First-principles data

Zr3Pd4As4 (Pm) was studied in r²SCAN, where its elastic constant (C44) equals 58.3 GPa, its elastic constant (C55) equals 49.6 GPa, its elastic constant (C66) equals 71.7 GPa, its elastic constant (C15) equals 2.5 GPa, its elastic constant (C25) equals 0.5 GPa and its elastic constant (C35) equals 6.6 GPa.

B20 GaPt was studied in r²SCAN, where its elastic constant (C11) equals 275 GPa, its elastic constant (C12) equals 150 GPa and its elastic constant (C44) equals 62.5 GPa.

Within r²SCAN, Ni6MoSb (#25) is found to have an elastic constant (C11) of 364 GPa, an elastic constant (C12) of 133 GPa, an elastic constant (C13) of 154 GPa, an elastic constant (C22) of 356 GPa, an elastic constant (C23) of 166 GPa and an elastic constant (C33) of 345 GPa.

Within r2SCAN+rVV10, NaB6C6N12H30I (#148) is found to have an elastic constant (C15) of 0.0 GPa.